Calculated properties

PbVO3 (P4mm) by HSE06, on the structure from r2SCAN+U -> high-frequency dielectric constant (HSE06) 5.15